First-principles data

Calculations on Cu3Ir4O12 [Im-3, No. 204] with r2SCAN meta-GGA yield a volume of 10.5 Å³ per atom.
With r2SCAN+U, we obtain for Cs4BiCu6SbF22 [P1, No. 1] a volume of 16.6 Å³ per atom.